Calculated properties

Crystal	Space group	Method	Result
CuNi₂Sn₃Zr₃	P3m1	r2SCAN meta-GGA	unit cell volume (9 atoms) 173.9 Å³
AgBiO₂	C2/m	SevenNet-0 (machine-learned potential)	unit cell volume (Z = 4) 304.4 Å³